First-principles data

When CaNi6Ga4 [P-6m2] is calculated with r2SCAN meta-GGA, the B0 is 138 GPa.
We ran r2SCAN meta-GGA on Zr3NiIr2Ga2Al [Amm2] and found that its B0 is 169 GPa.
We ran r2SCAN+U on Sr2HfVO6 [C2/m] and found that its B0 is 174 GPa.
When Ti5NbC3 [C2/m] is calculated with r2SCAN meta-GGA, the B0 is 147 GPa.
When Bi2B9S9 [P-1] is calculated with r2SCAN+rVV10, the B0 is 44 GPa.
We ran r2SCAN meta-GGA on MgHfIr2 [Fm-3m] and found that its B0 is 203 GPa.
When InGa6P4Sb3 [Cm] is calculated with MACE-MPA-0 (machine-learned potential), the B0 is 57 GPa.
We ran PET-OMat-S (machine-learned potential) on Sr2Rh3Sn [R-3m] and found that its B0 is 88 GPa.
When NbMnCoPt [Pmmm] is calculated with r2SCAN meta-GGA, the B0 is 191 GPa.
When Cd3Zn3S4Te2 [P3m1] is calculated with Stillinger-Weber (force field), the B0 is 76 GPa.
We ran r2SCAN meta-GGA on Sc3Zr2In [Pmc21] and found that its B0 is 74 GPa.
When Re2As3P5 [P1] is calculated with PET-OMat-S (machine-learned potential), the B0 is 123 GPa.
When Ba3La2Cr2Ti3O15 [Cmmm] is calculated with r2SCAN+U, the B0 is 186 GPa.
When ZrAuAl2 [Cmcm] is calculated with r2SCAN meta-GGA, the B0 is 130 GPa.
We ran r2SCAN meta-GGA on Ag2BeSiS4 [I-4] and found that its B0 is 74 GPa.
When Y6Zr3N8F2 [R-3m] is calculated with r2SCAN+rVV10, the B0 is 144 GPa.
When LaYBi2 [R-3m] is calculated with HSE06 hybrid DFT, the B0 is 55 GPa.
When Mn2FeGa2Al [P4/nmm] is calculated with r2SCAN meta-GGA, the B0 is 114 GPa.
We ran r2SCAN meta-GGA on anatase-type ZrO2 [I41/amd] and found that its B0 is 185 GPa. Experimentally, ZrO2 (phase not stated) has a bulk modulus of 212 GPa.
When GaAl3As3Bi [R3m] is calculated with HSE06 hybrid DFT, the B0 is 65 GPa.
When MgCoPdO4 [Imma] is calculated with r2SCAN+U, the B0 is 161 GPa.
We ran r2SCAN meta-GGA on Ca3Pd7P2 [Cmmm] and found that its B0 is 107 GPa.
When Li2SnS3 [C2/c] is calculated with r2SCAN meta-GGA, the B0 is 46 GPa.
We ran r2SCAN meta-GGA on Ti8N7 [Fm-3m] and found that its B0 is 264 GPa.